Computed values

C10H18O6 (space group P21/c) / hybrid DFT (HSE06) / calculated Eg^dir: 7.45 eV / calculated SOC-corrected band gap: 7.44 eV
Hf3ZrC2S2 (space group P-6m2), P-6m2 order with 15% unlike pairs / DFT-PBEsol / N(E) within ~0.4 eV of EF: 0.199 states/eV per atom / relative energy E_rel (reference: P3m1 ordering): 0.957 meV per atom
HfTa3Mn4 (space group P4/mmm) / DFT (r2SCAN) / mean imaginary part of the interband dielectric function from 800 to 2500 nm: 15
Ba2Mn5Ge4 (space group C2/m) / DFT (r2SCAN) / plasma frequency ωp: 1.81 eV / Fermi-surface rms average of vF: 2.74 ×10⁵ m/s / electrical resistivity times electron MFP: 47.2 ×10⁻¹⁶ Ω m² / ωp,min: 0.86 eV / maximum plasma frequency: 2.31 eV / ρλ product along the best axis: 28.9 ×10⁻¹⁶ Ω m²
ScRuPdAl (space group P4mm) / DFT (r2SCAN) / Al 3p orbital occupancy per atom: 2.1 / Al 3p-band center vs. EF (occupied states): -3.66 eV
Zn2AlCr3S8 (space group R-3m) / DFT (r2SCAN) / electron effective mass in the ab plane: 0.65 m₀ / electron effective mass along c: 1.4 m₀
Cs2WBr2Cl4 (space group I4/mmm) / r2SCAN+U+rVV10 / electron effective mass m*: 3.00 m₀
SrAl2S4 (space group Fddd) / DFT (r2SCAN) / rigidity modulus: 25.9 GPa / Young's modulus: 64.9 GPa / Poisson ratio (ν): 0.25 / mass density: 2.72 g/cm3 / inverse volume compressibility: 42.5 GPa / universal elastic anisotropy (AU): 0.49